Simulation summary

Formula & Symmetry & Theory & Result \\
\hline
Cs1 F6 Fe1 Rb1 & #119 & r²SCAN+U & magnetic polarization J 0.28 T \\
lithium magnesium alanate (LiMgAl$_{3}$H$_{12}$) & #14 & r2SCAN & avg. on-site spring constant k of Li 35 N/m; avg. on-site spring constant k of Mg 114 N/m; avg. on-site spring constant k of Al 275 N/m; avg. on-site spring constant k of H 87 N/m \\